First-principles data

Compound	Symmetry	System	Method	Remark	γ_surf [J/m²]
Ti-Fe-Ga compound Ti3Fe4Ga	P4/mmm	(110) slab, 8.2 Å film	SOGGA	doubtful: it includes the strain energy of another functional's geometry	2.72
Mg2Al3Si5	Pm	(001) surface	r2SCAN	-	0.72
Ta2W3Si10	C2/m	(110) surface	r2SCAN	-	2.47
yttrium hafnium phosphide (Y2HfP3)	I4/mmm	(110) slab, 13.6 Å film	HSE06	doubtful: it includes the strain energy of another functional's geometry	0.72